Zr4Rh4As3P in P-43m by DFT (PBEsol) -> bulk modulus 166 GPa
HgZnSeTe in Pmn21 by DFT (PBEsol) -> bulk modulus 50 GPa